Computed values

Ga3As2Sb (space group P3m1) by SevenNet-l3i5 (machine-learned potential) => conventional cell volume 153.6 Å³, number of atoms in the cell 6, volume per atom 25.61 Å³
cadmium indium selenide (CdIn2Se4) (space group I-42m) by DFT (PBE) => volume of the conventional unit cell 418.4 Å³, number of formula units Z 2
AlSbSiS (space group P3m1) by r²SCAN+D3(BJ) => volume of the unit cell (4 atoms) 101.6 Å³
Ni4N (space group P-43m) by DFT (PBE) => unit cell volume (Z = 1) 54.38 Å³
Mn3Al2Si4 (space group Cmcm) by r2SCAN meta-GGA => unit cell volume (36 atoms) 463.7 Å³, volume per atom 12.88 Å³
V4NbTaN6 (space group Amm2) by PET-OMAD-S (machine-learned potential) => conventional cell volume 217.7 Å³, number of formula units Z 2
CsSiBr3 (space group Pmn21) by r²SCAN+rVV10 => unit cell volume 737.0 Å³, number of atoms in the cell 20
BaLa2Se3 (space group P-3m1) by PET-MAD-S 1.6 (machine-learned potential) => unit cell volume 183.7 Å³, number of formula units Z 1, volume per atom 30.61 Å³
Co3VB2 (space group P6/mmm) by SevenNet-l3i5 (machine-learned potential) => unit cell volume (Z = 1) 56.09 Å³
C54 TiSi2 (space group Fddd) by r²SCAN+rVV10 => unit cell volume (24 atoms) 333.2 Å³, volume per atom 13.88 Å³
PdFeY2C (space group P4/mmm) by r2SCAN meta-GGA => volume of the unit cell 90.75 Å³, number of atoms in the cell 5
SnIn2S5 (space group P1) by r2SCAN meta-GGA => cell volume 239.4 Å³, number of atoms in the cell 8
Al2Rh3Y (space group P6/mmm) by r²SCAN+SOC => cell volume V (6 atoms) 100.3 Å³
yttrium scandate (YScO3) (space group Imma) by DFT (PBEsol) => unit cell volume 246.2 Å³, number of formula units Z 4, volume per atom 12.31 Å³
CuYS2 (space group C2/m) by r2SCAN meta-GGA => cell volume 184.6 Å³, number of formula units Z 2
Zr2TiPt9 (space group P-3m1) by r2SCAN meta-GGA => conventional cell volume 191.0 Å³, number of atoms in the cell 12, volume per atom 15.91 Å³
PbSTe (space group P63mc) by rev-vdW-DF2 => volume of the conventional unit cell (6 atoms) 172.6 Å³
Hf2CN (space group P4/mmm) by r2SCAN meta-GGA => volume of the unit cell 48.13 Å³, number of formula units Z 1
VTaAm2O6 (space group P21/c) by r²SCAN+U => volume of the conventional unit cell (Z = 2) 253.8 Å³
carbon disulfide (CS2) (space group P42/mnm) by HSE06+D3 => cell volume 186.1 Å³, number of atoms in the cell 6
CdPbSn2SeTe3 (space group Pmmm) by MACE-MPA-0 (machine-learned potential) => unit cell volume 248.3 Å³, number of formula units Z 1
VRuO5 (space group C2/c) by r²SCAN+rVV10 => unit cell volume 385.6 Å³, number of atoms in the cell 28, volume per atom 13.77 Å³
YbRbSe2 (space group R-3m) by r²SCAN+rVV10 => unit cell volume (hexagonal axes) 356.0 Å³, number of formula units Z 3, volume per atom 29.67 Å³
PdPt3S4 (space group P42/m) by r²SCAN+rVV10 => cell volume V (16 atoms) 274.1 Å³
AgIr4Zr (space group F-43m) by DFT-LDA => unit-cell volume 381.8 Å³, number of atoms in the cell 24
SnLaO (space group P4/nmm) by MACE-MPA-0 (machine-learned potential) => volume of the conventional unit cell (Z = 2) 138.3 Å³
AlSc2YN4 (space group I-4m2) by r2SCAN meta-GGA => cell volume 187.2 Å³, number of formula units Z 2
AgAuO8Br2 (space group R3m) by DFT-LDA => volume of the conventional unit cell (hexagonal axes, 36 atoms) 856.0 Å³
In3N2As (space group P3m1) by MACE-MPA-0 (machine-learned potential) => cell volume V 239.8 Å³, number of atoms in the cell 12
Ta8PdPt (space group P-1) by DFT (PBEsol) => cell volume V (10 atoms) 170.7 Å³
AlB2-type BaGa2 (space group P6/mmm) by DFT (PBEsol) => unit-cell volume (3 atoms) 84.00 Å³
VTiTe (space group F-43m) by DFT (PBE) => volume of the unit cell 244.7 Å³, number of formula units Z 4